## Zn8TeSe7 in F-43m
DFT (r2SCAN) results
largest component of the Pockels tensor: 2.98 pm/V
maximum n³r: 50.8 pm/V
max. EO figure of merit n³r/εr (εr parallel to the field): 5.22 pm/V
index of refraction: 2.574